First-principles data

According to MACE-MPA-0 (machine-learned potential), Co1 Nb5 [P2/m] has a unit cell volume of 101.5 Å³ and a number of atoms in the cell of 6.
At the DFT-r2SCAN level, spinel magnesium cobaltite shows a cell volume V of 528.7 Å³, a number of atoms in the cell of 56 and a volume per atom of 9.440 Å³.
According to DFT-PBEsol, zincblende cadmium monosulfide has a unit cell volume of 198.6 Å³ and a number of atoms in the cell of 8.
According to DFT-PBEsol, Cs2BaCa2Se4 [C2/m] has a volume of the conventional unit cell of 677.8 Å³, a number of formula units Z of 2 and a volume per atom of 37.66 Å³.